Calculations on Ca6Sr [R-3] with DFT (r2SCAN) yield a cohesive energy of 2.02 eV/atom and a density of 1.74 g/cm³. Calculations on AgMnNpS4 [Imma] with DFT (r2SCAN) yield a cohesive energy of 4.32 eV/atom and a density of 5.70 g/cm³. With r2SCAN+rVV10, we obtain for Ce2OSBr2 [Pmc2_1] a cohesive energy of 5.62 eV/atom and a density of 5.19 g/cm³. Calculations on NpK2GeTe4 [P2/m] with r2SCAN+rVV10 yield a cohesive energy of 3.55 eV/atom, a density of 5.41 g/cm³ and a formation energy with spin-orbit coupling of -0.936 eV/atom.